Simulation summary

With PBEsol, we obtain for SiC (carborundum) [Imm2] a cell volume (Z = 6) of 130.3 Å³.
Calculations on NiPd2 [I4/mmm] with r2SCAN yield a cell volume (Z = 2) of 81.72 Å³.
Calculations on Nd3BeCrS7 [P63] with r2SCAN yield a cell volume (24 atoms) of 514.6 Å³.
Calculations on LiRh [P-6m2] with PBEsol yield a cell volume (2 atoms) of 25.84 Å³ and a volume per atom of 12.92 Å³.